Calculated properties

With r2SCAN+rVV10 with HSE06 band edges, we obtain for a tin interstitial in 2H-SnS2 [P-3m1, No. 164] (at the defect's most favorable μ limit) (remark: further charges may be stable) a formation energy with Fermi level in mid gap of 0.39 eV.
With r2SCAN with HSE06 band edges, we obtain for a bromine substitutional on arsenic in zinc-blende GaAs (at the defect's most favorable μ limit) (remark: further charges may be stable) a formation energy with Fermi level in mid gap of 1.72 eV.